In₂Ag₂TeSe₃ [C2], CB electrons | HSE06 + SOC | maximum PF/τ at 300 K 1.2 ×10¹⁰ W/(m K² s) | maximum PF/τ at 600 K 3.2 ×10¹⁰ W/(m K² s) | maximum PF/τ at 900 K 5.8 ×10¹⁰ W/(m K² s)
ZnHg₃Te₄ [R3m] | PBEsol | lowest ω_opt(Γ) (< 0 if imaginary) 19.14 cm-1